Simulation summary

Q: What does HSE06 give for TaRh2Zn (No. 225)?
A: The cell volume is 232.6 Å³ and the number of atoms in the cell is 16.